SrMgSi [P4/nmm] was studied in r2SCAN, where its net magnetic moment equals 0.00 μB per formula unit. Within PBEsol, CsRb2BiF6 [#146] is found to have a total spin moment of 0.00 μB per formula unit. Within r2SCAN, UMn [I213] is found to have a total spin moment of 1.2 μB/formula unit. Within r2SCAN, MoFeCo6 [#123] is found to have a magnetic moment of 9.95 μB per formula unit.